Computed values

formula, symmetry, method, result
NaBa2Cu3S5, "C2/m, #12", r2SCAN-L, unit-cell volume (44 atoms) 936.8 Å³
Mg2InRu3Co6C3, "C2/m, #12", PET-OMat-S (machine-learned potential), unit-cell volume 355.3 Å³; number of atoms in the cell 30
Ta10Ge3Si3, "Fmm2, #42", PBE, unit-cell volume 1050 Å³; number of formula units Z 4
Y3BiC6N12, "R3, #146", r2SCAN, unit-cell volume (hexagonal axes) 1096 Å³; number of atoms in the cell 66; volume per atom 16.60 Å³
NbPS, "Immm, #71", PBEsol, unit-cell volume 189.2 Å³; number of formula units Z 4; volume per atom 15.76 Å³
TiCuAl4, "I4/mmm, #139", r2SCAN, unit-cell volume 221.6 Å³; number of formula units Z 2; volume per atom 18.47 Å³
CoAgSnGe2, "P2/c, #13", r2SCAN, unit-cell volume (80 atoms) 1406 Å³
PtCuAl4, "P4/mmm, #123", MACE-MPA-0 (machine-learned potential), unit-cell volume (6 atoms) 102.7 Å³; volume per atom 17.11 Å³